Task: estimate the optB88-vdW result for NaScO2 (I-42d).
Answer: cell volume V 244.6 Å³, number of formula units Z 4 and volume per atom 15.29 Å³

Task: estimate the HISS result for MgSnP2 (I-42d).
Answer: unit cell volume 393.6 Å³ and number of atoms in the cell 16

Q: What does r2SCAN give for PuRuF6 (P-1)?
A: The cell volume is 110.7 Å³ and the number of atoms in the cell is 8.

Q: What does r2SCAN give for TlSe-type In0.5Ga0.5Se?
A: The volume of the unit cell (16 atoms) is 417.4 Å³ and the volume per atom is 26.09 Å³.